DFT results

1. monoclinic Au6PdHf (C2/m): DFT (r2SCAN) Hf 5d PDOS per atom integrated over occupied states 3.0, mean energy of the filled hafnium 5d states measured from the Fermi level -3.57 eV, Pd 4d PDOS per atom integrated over occupied states 9.5, mean energy of the filled palladium 4d states measured from the Fermi level -2.15 eV, Au 5d PDOS per atom integrated over occupied states 9.7, mean energy of the filled gold 5d states measured from the Fermi level -4.75 eV
2. orthorhombic CoNbZr (Fddd): DFT (r2SCAN) formation enthalpy -0.09 eV atom⁻¹
3. monolayer MoSe2 on W(110): r2SCAN+rVV10 unrelaxed work of adhesion 1.446 J/m2, vertical distance between the monolayer and the surface 2.484 Å, contact work function 5.099 eV, ΔE_vac on adding the sheet -0.565 eV
4. triclinic In2MnF6 (P-1): r2SCAN+U band-gap shift per unit pressure 49.3 meV/GPa, calculated change in band gap per unit volumetric strain -2.68 eV, calculated hydrostatic deformation potential of the lowest direct gap (dE/d ln V) -2.27 eV, d ln μ/d ln V of the magnetic moment μ 0.00, bulk modulus (K) 54.5 GPa
5. tetragonal CuInSe2(110)/chalcopyrite CuBS2(110) stack: r2SCAN+rVV10 ideal work of separation (W_sep) 0.299 J/m2, shortest interatomic distance across the interface 2.48 Å, potential step due to the interface dipole 0.428 eV
6. monoclinic MnCa2Br6 (C2/m), atomically thin sheet, 2 layers: HSE12s effective mass of electrons 0.74 m₀
7. orthorhombic Au3Pd3Mg2 (Pmmm): DFT (r2SCAN) ε_2^inter(0.5 eV) 29, ε_2^inter(0.75 eV) 28, ε_2^inter(1 eV) 33, ε_2^inter(1.25 eV) 33, ε_2^inter(1.5 eV) 31, ε_2^inter(2 eV) 20
8. tetragonal AlInSb2 (I-42d): r2SCAN+rVV10 m_e* (DOS) 0.10 m₀, effective density of states in the conduction band at room temperature 8.4e+17 cm^-3, energy separation between the two lowest conduction bands 0.00 eV, effective mass of holes 0.37 m₀, hole DOS effective mass 0.99 m₀, N_v at room temperature 2.5e+19 cm^-3
9. orthorhombic AuYSrTe3 (Pnma): r2SCAN+rVV10 shifted to the HSE06 gap calculated blueshift of the absorption onset from the bandgap 0.13 eV, direct absorption onset at α = 10 μm⁻¹ 2.44 eV, optical absorption coefficient for vertical transitions at a wavelength of 589 nm 5.2 per μm, theoretical maximum power conversion efficiency of a 0.5 μm thick solar cell from direct absorption 26.2 %
10. orthorhombic MgCaGe (Pnma), cobalt-on-magnesium substitution, in the growth that favours it most: r2SCAN with HSE06 band edges (remark: further charges may be stable) E_form at the VBM (q = -1) 1.04 eV
11. rhombohedral ZnCuNiY (R3m), +1% uniaxial strain along [11-20]: DFT (PBEsol) volume per atom 16.5 Å3/atom
12. orthorhombic Au2RbPS4 (I222): r2SCAN+rVV10 formation energy relative to the convex hull 44 meV atom⁻¹, cohesion energy 3.55 eV atom⁻¹, theoretical density 5.27 g cm⁻³, energy of formation including the spin-orbit interaction -0.497 eV atom⁻¹